Calculated properties

Crystal  Symmetry  System  Method  Remark  Result
CaO4Sc2  Pnma  -  r²SCAN  -  Fröhlich coupling constant αh 3.9; electron polaron coupling constant α 2.6
FeGdO3Rb  P21/m  -  r2SCAN+U shifted to the HSE06 gap  -  index of refraction at 589 nm for light polarized perpendicular to the ab-plane 1.82; refractive index for 589 nm light polarised parallel to the b-axis 2.04; refractive index along the a axis at 589 nm 2.05
AsCaMgSbSr  Cmc21  -  TPSS  -  average electron effective mass 0.31 m_0
Cu2As2O7  C2/m  +1.6% uniaxial strain along [001], other dimensions held  r²SCAN  -  total magnetic moment per atom 0.18 μB/atom
CHf2Se  P63/mmc  -  GGA-PBEsol  -  bulk modulus 174 GPa
FeGaO6Y2  P21/c  -  r2SCAN+U  -  total magnetic moment per atom 0.00 μB/atom
Cu2Ge4TaTi  P4mm  -  AM05  doubtful: it includes the strain energy of another functional's geometry  formation energy per atom -0.34 eV per atom
P3Pt7Sr2Ta  I-4m2  -  r²SCAN  -  mean Sr Bader volume 16.2 Å3; mean Ta Bader volume 12.1 Å3; mean Pt Bader volume 19.8 Å3; mean P Bader volume 15.9 Å3